Calculated properties

crystal  space group  functional  result
rhombohedral ordered OsGe<sub>0.25</sub>Sn<sub>0.75</sub>  R3  AM05  unit cell volume (hexagonal axes, 24 atoms) 395.5 Å³
tetragonal Au  I4/mmm  PBEsol  cell volume V 34.00 Å³; number of atoms in the cell 2